At the r²SCAN+rVV10 level, HgGaPaCl₆ (P-31c, No. 163) shows a Vzz(Ga) of 0.46 ×10²¹ V/m², a (Vxx − Vyy)/Vzz at the Ga site of 0.00, a modulus of the gallium nuclear quadrupole coupling e²Qq/h of 1.89 MHz, a highest Ga NQR frequency of 0.944 MHz, a Vzz(Pa) of 2.83 ×10²¹ V/m² and a (Vxx − Vyy)/Vzz at the Pa site of 0.00.

At the r²SCAN+U level, CrSnGeO6 (P42nm) shows a Vzz(Cr) of -9.61 ×10²¹ V/m², a (Vxx − Vyy)/Vzz at the Cr site of 0.28, a modulus of the chromium nuclear quadrupole coupling e²Qq/h of 34.8 MHz, a highest Cr NQR frequency of 17.7 MHz, a Vzz(Sn) of 5.97 ×10²¹ V/m² and a (Vxx − Vyy)/Vzz at the Sn site of 0.04.

At the r²SCAN+rVV10 level, CuBe2GaTe4 (I-42m) shows a Vzz(Te) of 21.0 ×10²¹ V/m² and a (Vxx − Vyy)/Vzz at the Te site of 0.71.

According to r2SCAN, Ca2NiZn2 (Ibam) has a Vzz(Ca) of 1.75 ×10²¹ V/m², a (Vxx − Vyy)/Vzz at the Ca site of 0.81, a modulus of the calcium nuclear quadrupole coupling e²Qq/h of 1.73 MHz, a highest Ca NQR frequency of 0.345 MHz, a Vzz(Ni) of -3.37 ×10²¹ V/m² and a (Vxx − Vyy)/Vzz at the Ni site of 0.06.

At the r²SCAN+U level, MgSc₂V₂O₈ (C2, No. 5) shows a Vzz(Mg) of 1.61 ×10²¹ V/m², a (Vxx − Vyy)/Vzz at the Mg site of 0.67, a modulus of the magnesium nuclear quadrupole coupling e²Qq/h of 7.74 MHz and a highest Mg NQR frequency of 2.16 MHz.

According to r2SCAN, ZnRhF6 (R-3) has a Vzz(F) of 18.2 ×10²¹ V/m² and a (Vxx − Vyy)/Vzz at the F site of 0.12.

According to r2SCAN, MgRh₃B (Imm2, No. 44) has a Vzz(Mg) of 1.38 ×10²¹ V/m², a (Vxx − Vyy)/Vzz at the Mg site of 0.96, a modulus of the magnesium nuclear quadrupole coupling e²Qq/h of 6.63 MHz, a highest Mg NQR frequency of 1.77 MHz, a Vzz(B) of 0.35 ×10²¹ V/m² and a (Vxx − Vyy)/Vzz at the B site of 0.07.

At the r2SCAN level, CoRuSi (P4/nmm, No. 129) shows a Vzz(Co) of 2.11 ×10²¹ V/m², a (Vxx − Vyy)/Vzz at the Co site of 0.00, a modulus of the cobalt nuclear quadrupole coupling e²Qq/h of 21.4 MHz, a highest Co NQR frequency of 4.58 MHz, a Vzz(Ru) of -9.53 ×10²¹ V/m² and a (Vxx − Vyy)/Vzz at the Ru site of 0.00.

At the r²SCAN+rVV10 level, CsRb₂Te₂ (Cmcm, No. 63) shows a Vzz(Cs) of 4.59 ×10²¹ V/m², a (Vxx − Vyy)/Vzz at the Cs site of 0.25, a modulus of the cesium nuclear quadrupole coupling e²Qq/h of 0.381 MHz and a highest Cs NQR frequency of 0.081 MHz.

At the r²SCAN+U level, AlVMoO₆ (P4₂nm, No. 102) shows a Vzz(Al) of -1.13 ×10²¹ V/m², a (Vxx − Vyy)/Vzz at the Al site of 0.62, a modulus of the aluminum nuclear quadrupole coupling e²Qq/h of 4.01 MHz, a highest Al NQR frequency of 1.13 MHz, a Vzz(V) of 5.37 ×10²¹ V/m² and a (Vxx − Vyy)/Vzz at the V site of 0.03.

According to r2SCAN, Zr₆ZnBi (Pm-3, No. 200) has a Vzz(Zr) of 9.04 ×10²¹ V/m², a (Vxx − Vyy)/Vzz at the Zr site of 0.62, a modulus of the zirconium nuclear quadrupole coupling e²Qq/h of 38.5 MHz, a highest Zr NQR frequency of 10.8 MHz, a Vzz(Zn) of 0.00 ×10²¹ V/m² and a Vzz(Bi) of 0.00 ×10²¹ V/m².

According to r²SCAN+U, CaFeF₆ (P-1, No. 2) has a Vzz(Ca) of 3.35 ×10²¹ V/m², a (Vxx − Vyy)/Vzz at the Ca site of 0.57, a modulus of the calcium nuclear quadrupole coupling e²Qq/h of 3.31 MHz, a highest Ca NQR frequency of 0.685 MHz, a Vzz(Fe) of 8.35 ×10²¹ V/m² and a (Vxx − Vyy)/Vzz at the Fe site of 0.58.

According to r2SCAN, Ba₂SrCaAg (P4/mmm, No. 123) has a Vzz(Ag) of -5.91 ×10²¹ V/m² and a (Vxx − Vyy)/Vzz at the Ag site of 0.00.

According to r²SCAN+rVV10, NpBr₆Cl (C2/m, No. 12) has a Vzz(Cl) of 8.81 ×10²¹ V/m², a (Vxx − Vyy)/Vzz at the Cl site of 0.35, a modulus of the chlorine nuclear quadrupole coupling e²Qq/h of 17.4 MHz and a highest Cl NQR frequency of 8.88 MHz.

According to r²SCAN+rVV10, CPO2NF2 (I-4) has a Vzz(C) of -3.88 ×10²¹ V/m², a (Vxx − Vyy)/Vzz at the C site of 0.21, a Vzz(P) of -7.11 ×10²¹ V/m², a (Vxx − Vyy)/Vzz at the P site of 0.54, a Vzz(N) of 6.16 ×10²¹ V/m² and a (Vxx − Vyy)/Vzz at the N site of 0.31.

At the r2SCAN level, CrPd₂ (Pnma, No. 62) shows a Vzz(Cr) of 0.72 ×10²¹ V/m², a (Vxx − Vyy)/Vzz at the Cr site of 0.45, a modulus of the chromium nuclear quadrupole coupling e²Qq/h of 2.60 MHz and a highest Cr NQR frequency of 1.34 MHz.